Computed values

Formula  Space group  Theory  n_⊥c (λ = 589 nm)  Index of refraction along c at a wavelength of 589 nm
Sm₂SiAt₂  R3̄m  r2SCAN+rVV10 shifted to the HSE06 gap  1.78  3.24